| compound | space group | theory | result |
|---|---|---|---|
| LaO2 | I4/mmm | DFT (LDA) | volume of the unit cell 77.33 Å³; number of atoms in the cell 6 |
| C26H26I2N2S3 | P-1 | rVV10 | volume of the unit cell 1280 Å³; number of atoms in the cell 118 |
| CaFe2Ta2O9 | Cmc21 | PBE+U | volume of the unit cell (Z = 4) 730.8 Å³ |
| Ru2N | R-3m, #166 | PW91 | volume of the unit cell (hexagonal axes, 9 atoms) 100.7 Å³; volume per atom 11.19 Å³ |
| KCuS2 | Cmcm | DFT-r2SCAN | volume of the unit cell (16 atoms) 467.8 Å³ |
| ErFe6Ga6 | Immm, #71 | DFT-PBE | volume of the unit cell 368.2 Å³; number of atoms in the cell 26 |
| Pt2GeSi | Pmn21, #31 | DFT-PBE | volume of the unit cell 128.9 Å³; number of formula units Z 2 |
| InBAl2Sb2P2 | Pmm2, #25 | SevenNet-0 (machine-learned potential) | volume of the unit cell 184.5 Å³; number of atoms in the cell 8 |
| Mo3As5 | Pm, #6 | r²SCAN+rVV10 | volume of the unit cell (Z = 5) 696.0 Å³ |
| Cd4SnGe3As8 | C2, #5 | DFT-PBEsol | volume of the unit cell 822.5 Å³; number of formula units Z 2 |
| Si-I | - | DFT-PBEsol | volume of the unit cell (8 atoms) 160.4 Å³ |
| CdMg2Zn2Te5 | Pm | PET-OMat-S (machine-learned potential) | volume of the unit cell (20 atoms) 657.5 Å³ |
| Cu2TlSe2 | I4/mmm | DFT-r2SCAN | volume of the unit cell (10 atoms) 212.6 Å³ |
| layered perovskite Sr2RuO4 | I4/mmm | SevenNet-l3i5 (machine-learned potential) | volume of the unit cell (Z = 2) 197.2 Å³ |
| Cu2Ga3 | P4/mmm, #123 | DFT-r2SCAN | volume of the unit cell 72.00 Å³; number of atoms in the cell 5 |
| Au3Sn4 | C2/m | DFT-PBEsol | volume of the unit cell (14 atoms) 329.6 Å³ |